[DFT-PBE] LiPbH3 (space group Pm-3m): unit-cell volume = 56.28 Å³, number of formula units Z = 1
[SevenNet-l3i5 (machine-learned potential)] K2Ba2Hg2BiSb (space group P-4m2): unit-cell volume = 309.6 Å³, number of formula units Z = 1
[DFT-PBEsol] ScTiInC (space group P-6m2): cell volume (8 atoms) = 128.7 Å³
[DFT (r2SCAN)] antiperovskite Ce3AlN: conventional cell volume (5 atoms) = 118.5 Å³
[DFT-PBEsol] TiV5 (space group P-3m1): conventional cell volume (Z = 1) = 80.89 Å³
[r2SCAN+D3(BJ)] ordered Zn0.25Cd0.75Te0.75Se0.25 (space group R3m): unit-cell volume (hexagonal axes, 24 atoms) = 745.9 Å³, volume per atom = 31.08 Å³
[PBEsol+D3(BJ)] CuSi2P3 (space group Imm2): conventional cell volume = 207.8 Å³, number of formula units Z = 2
[r2SCAN+rVV10] SnGeTe3 (space group P-31m): conventional cell volume (Z = 2) = 317.9 Å³